DFT results

tetragonal KNbF₆ [P4₂/mcm] by GGA-PBE => total magnetic moment 0.00 μB/formula unit
cubic RhPdNiAl [F4̄3m] by TM (remark: other calculations of this phase find no net moment) => total magnetic moment 0.96 μB/formula unit
HfTiBr6 [Fm-3m] by GGA-PBEsol (remark: not the ground state) => total magnetic moment 1.98 μB/formula unit
trigonal PbNb₂CF₂ [P3̄m1] by GGA-PBEsol => total magnetic moment 0.00 μB/formula unit
BeCuF4 [P21/c] by WC (remark: other calculations of this phase find no net moment) => total magnetic moment 1.00 μB/formula unit
cubic CrCo₃ [Pm3̄m] by rev-vdW-DF2 => total magnetic moment 0.05 μB/formula unit
MgO [Fm-3m] by r²SCAN => total magnetic moment 0.00 μB/formula unit
Sr7YbCu16Si8Se32 [C2] by r²SCAN => total magnetic moment 0.00 μB/formula unit
orthorhombic LaSI [Pbca] by r²SCAN => total magnetic moment 0.00 μB/formula unit
cubic Mn₄GeS₈ [F4̄3m] by HSE => total magnetic moment 15.83 μB/formula unit
orthorhombic Sr₂Cr₃O₅ [Cmmm] by GGA-PBEsol (remark: another spin order may be lower) => total magnetic moment 9.81 μB/formula unit
TlSCl7 [P3] by r²SCAN => total magnetic moment 0.00 μB/formula unit
hexagonal Ni₅Al [P6̄2m] by GGA-PBEsol => total magnetic moment 0.87 μB/formula unit
rhombohedral Lu₃O₄F [R3̄m] by HSE => total magnetic moment 0.00 μB/formula unit
orthorhombic K₂TeS₂ [Imm2] by r²SCAN+rVV10 => total magnetic moment 0.00 μB/formula unit
hexagonal YAl₃C₃ [P6₃/mmc] by HSE => total magnetic moment 0.00 μB/formula unit